Simulation summary

Calculations on orthorhombic MoRu6Al5(0 0 1) surface (Immm) (outermost layer Ru2Al2, subsurface MoRu2Al) with r2SCAN yield an outward displacement of the outermost Al atoms relative to the slab centre of -0.02 Å and an outward displacement of the outermost Ru atoms relative to the slab centre of -0.05 Å. With r2SCAN+rVV10, we obtain for the (001) surface of stannite Cu2HgGeTe4 (I-42m) (ending in half a plane of Cu over 2 Te) an outward displacement of the outermost Cu atoms relative to the slab centre of -1.23 Å. Calculations on the (010) surface of BaSrMgSbP (Cmc21) (ending in Ba over P) with r2SCAN+rVV10 yield an outward displacement of the outermost Ba atoms relative to the slab centre of -0.31 Å. Calculations on chalcopyrite Ga0.5Al0.5N(1 0 1) surface (outermost layer a half-occupied layer of N, subsurface Ga) with r2SCAN yield an outward displacement of the outermost N atoms relative to the slab centre of -0.02 Å. Calculations on the (101) surface of Hf2Hg (I4/mmm) (ending in half a plane of Hg over Hf) with r2SCAN yield an outward displacement of the outermost Hg atoms relative to the slab centre of -0.10 Å. Calculations on the (110) surface of NaCaMn2(HPO4)2(PO4) (C2/c) (ending in O over O and MnH2O) with r2SCAN+U yield an outward displacement of the outermost O atoms relative to the slab centre of -0.29 Å. Calculations on the (101) surface of BaCo2Ge2 (I4/mmm) (ending in half a plane of Ba over Co) with r2SCAN yield an outward displacement of the outermost Ba atoms relative to the slab centre of -0.18 Å. With r2SCAN+rVV10, we obtain for cubic PbSn3Te4(1 1 0) surface (Pm-3m) (outermost layer a half-occupied layer of Sn2Te2, subsurface PbSnTe2) an outward displacement of the outermost Sn atoms relative to the slab centre of -0.31 Å and an outward displacement of the outermost Te atoms relative to the slab centre of 0.03 Å. With r2SCAN, we obtain for orthorhombic Y4PtS2(1 0 0) surface (Cmcm) (outermost layer Y4PtS2, subsurface Y4PtS2) an outward displacement of the outermost S atoms relative to the slab centre of 0.05 Å and an outward displacement of the outermost Pt atoms relative to the slab centre of -0.18 Å. Calculations on the (110) surface of TiNb5Ir2 (P-4m2) (ending in half a plane of TiNb over 2 Nb) with r2SCAN yield an outward displacement of the outermost Ti atoms relative to the slab centre of -0.25 Å and an outward displacement of the outermost Nb atoms relative to the slab centre of -0.31 Å. Calculations on the (001) surface of LiGdCl4 (I41/a) (ending in 2 Cl over LiGd) with r2SCAN yield an outward displacement of the outermost Cl atoms relative to the slab centre of 0.18 Å. Calculations on tetragonal NiCu2Zn(1 1 1) surface (P4/mmm) (outermost layer NiCu2Zn, subsurface NiCu2Zn) with r2SCAN yield an outward displacement of the outermost Ni atoms relative to the slab centre of -0.12 Å, an outward displacement of the outermost Cu atoms relative to the slab centre of -0.02 Å and an outward displacement of the outermost Zn atoms relative to the slab centre of 0.08 Å. With r2SCAN, we obtain for tetragonal YCu2Si2(1 0 3) surface (I4/mmm) (outermost layer Cu, subsurface Si) an outward displacement of the outermost Cu atoms relative to the slab centre of -0.31 Å. With r2SCAN+rVV10, we obtain for tetragonal AgMg2GaSe4(0 0 1) surface (I-42m) (outermost layer a half-occupied layer of Mg, subsurface 2 Se) an outward displacement of the outermost Mg atoms relative to the slab centre of -2.17 Å. With r2SCAN, we obtain for tetragonal LaAg2Si2(1 0 1) surface (I4/mmm) (outermost layer a half-occupied layer of La, subsurface Ag) an outward displacement of the outermost La atoms relative to the slab centre of -0.30 Å. Calculations on the (100) surface of ScVP (P4/nmm) (ending in ScVP over ScVP) with r2SCAN yield an outward displacement of the outermost Sc atoms relative to the slab centre of 0.01 Å, an outward displacement of the outermost V atoms relative to the slab centre of -0.12 Å and an outward displacement of the outermost P atoms relative to the slab centre of -0.02 Å. Calculations on wurtzite-stannite Cu2CdSiSe4(0 1 0) surface (outermost layer 2 Se, subsurface 2 Cu) with r2SCAN yield an outward displacement of the outermost Se atoms relative to the slab centre of 0.06 Å. With r2SCAN, we obtain for triclinic Gd3BiO7(0 0 1) surface (P-1) (outermost layer a half-occupied layer of Bi, subsurface 2 O) an outward displacement of the outermost Bi atoms relative to the slab centre of 0.09 Å. Calculations on orthorhombic RuAl2(0 0 1) surface (Fddd) (outermost layer RuAl2, subsurface RuAl2) with r2SCAN yield an outward displacement of the outermost Ru atoms relative to the slab centre of -0.07 Å and an outward displacement of the outermost Al atoms relative to the slab centre of 0.08 Å. Calculations on hexagonal DyCuSi(10-10) surface (P6_3/mmc) (outermost layer a half-occupied layer of Dy, subsurface CuSi) with r2SCAN yield an outward displacement of the outermost Dy atoms relative to the slab centre of -0.13 Å. With r2SCAN, we obtain for the (110) surface of LiSr4Si4N8F (P4nc) (ending in half a plane of N over Si) an outward displacement of the outermost N atoms relative to the slab centre of -0.39 Å. Calculations on 6-MnP4(0 1 0) surface (P-1) (outermost layer MnP4, subsurface MnP2) with r2SCAN yield an outward displacement of the outermost Mn atoms relative to the slab centre of -0.26 Å. Calculations on the (0 2 1) surface of orthorhombic MgNi2O3(O2) (Cmcm) (outermost layer a half-occupied layer of Ni, subsurface a half-occupied layer of Mg, a half-occupied layer of O, a half-occupied layer of O, a half-occupied layer of O, a half-occupied layer of O, a half-occupied layer of Mg, a half-occupied layer of Ni and O) with r2SCAN yield an outward displacement of the outermost Ni atoms relative to the slab centre of -0.11 Å. Calculations on the (001) surface of ZrBi (Cmcm) (ending in Bi over Zr) with r2SCAN yield an outward displacement of the outermost Bi atoms relative to the slab centre of 0.09 Å. Calculations on orthorhombic RhPdP(0 0 1) surface (Pnma) (outermost layer Pd, subsurface P) with r2SCAN yield an outward displacement of the outermost Pd atoms relative to the slab centre of -0.13 Å. With r2SCAN, we obtain for tetragonal Sc2Rh5GaB2(1 1 0) surface (P4/mbm) (outermost layer a half-occupied layer of Ga, subsurface ScRh2) an outward displacement of the outermost Ga atoms relative to the slab centre of -0.19 Å. Calculations on monoclinic Sr2PtGe(1 0 -1) surface (P2_1/m) (outermost layer Sr, subsurface Sr and PtGe) with r2SCAN yield an outward displacement of the outermost Sr atoms relative to the slab centre of -0.07 Å. Calculations on the (11-20) surface of BaNbS3 (P63/mmc) (ending in half a plane of S over BaNbS) with r2SCAN yield an outward displacement of the outermost S atoms relative to the slab centre of -0.06 Å. With r2SCAN+rVV10, we obtain for orthorhombic ordered BaTe0.2Se0.8(1 0 5) surface (Immm) (outermost layer Ba5TeSe4, subsurface Ba5TeSe4) an outward displacement of the outermost Se atoms relative to the slab centre of -0.06 Å and an outward displacement of the outermost Te atoms relative to the slab centre of 0.17 Å. With r2SCAN+U, we obtain for trigonal NiSnTeO6(0001) surface (P-31c) (outermost layer a half-occupied layer of NiTe, subsurface 3 O) an outward displacement of the outermost Ni atoms relative to the slab centre of -1.30 Å and an outward displacement of the outermost Te atoms relative to the slab centre of -0.10 Å. With r2SCAN, we obtain for orthorhombic ordered Mg0.75Zn0.25O(2 4 1) surface (Cmmm) (outermost layer Mg3ZnO4, subsurface Mg3ZnO4) an outward displacement of the outermost O atoms relative to the slab centre of -0.05 Å, an outward displacement of the outermost Mg atoms relative to the slab centre of -0.14 Å and an outward displacement of the outermost Zn atoms relative to the slab centre of -0.12 Å. With r2SCAN, we obtain for tetragonal La2NiGa12(1 0 2) surface (P4/nbm) (outermost layer Ga, subsurface 2 Ga, Ga, 2 Ga, Ga, La2Ni and 2 Ga) an outward displacement of the outermost Ga atoms relative to the slab centre of -1.48 Å.